Simulation summary

Calculations on HgCdSeTe (R3m) with PBE yield a unit-cell volume (hexagonal axes) of 319.3 Å³, a number of atoms in the cell of 12 and a volume per atom of 26.61 Å³. Calculations on Y₂AuSn₂ (C2/m) with r2SCAN yield a unit cell volume of 499.4 Å³ and a number of atoms in the cell of 20.